DFT results

At the derived from DFT (r2SCAN) level, Cd2Sb2O7 [Fd-3m] shows a r2SCAN mean-field band gap underlying one-shot GW of 1.40 eV.